1. hexagonal Hf$_5$Sn$_4$ (No. 193): DFT-r2SCAN volume of the unit cell (18 atoms) 388.4 Å³
2. Cu2S (P43212): DFT (LDA) unit cell volume (12 atoms) 165.4 Å³
3. tetragonal NiGe$_2$ (No. 140): DFT-PBEsol cell volume V (Z = 4) 169.9 Å³, volume per atom 14.16 Å³
4. tetragonal ordered Mg$_{0.75}$Zn$_{0.25}$O (No. 129): DFT-r2SCAN volume of the unit cell 150.5 Å³, number of atoms in the cell 16, volume per atom 9.409 Å³
5. tetragonal Ba$_5$Bi$_3$O (No. 140): DFT-HSE06 cell volume 1406 Å³, number of formula units Z 4, volume per atom 39.05 Å³
6. Ga2SiSe (I-42d): DFT-HSE06 conventional cell volume 373.8 Å³, number of atoms in the cell 16
7. pentlandite-type Co$_9$Se$_8$: r²SCAN+rVV10 unit cell volume 1100 Å³, number of atoms in the cell 68
8. tetragonal TiNbCu$_4$Al$_2$ (No. 123): AM05 cell volume (8 atoms) 108.0 Å³
9. trigonal C$_6$H$_{10}$O$_3$ (No. 145): SCAN+rVV10 cell volume V (Z = 3) 457.9 Å³
10. MnNiS2 (R-3m): PET-OMat-S (machine-learned potential) unit cell volume (hexagonal axes) 189.6 Å³, number of atoms in the cell 12
11. orthorhombic PrPt (No. 62): vdW-DF2 volume of the unit cell (Z = 4) 217.8 Å³, volume per atom 27.22 Å³
12. orthorhombic ordered W$_{0.5}$Mo$_{0.5}$Al (No. 47): revTPSS conventional cell volume 60.32 Å³, number of atoms in the cell 4
13. trigonal LaTiSbO$_6$ (No. 149): r²SCAN+rVV10 conventional cell volume (Z = 1) 121.5 Å³
14. hexagonal Y$_3$PdAl$_3$Si$_2$ (No. 189): DFT-PBEsol volume of the conventional unit cell (Z = 1) 170.3 Å³, volume per atom 18.92 Å³
15. Zr2GeSiO8 (Pmmm): SevenNet-l3i5 (machine-learned potential) unit cell volume (12 atoms) 133.1 Å³
16. monoclinic Cd$_2$PdBr$_8$ (No. 12): r²SCAN+rVV10 unit cell volume 660.9 Å³, number of atoms in the cell 22, volume per atom 30.04 Å³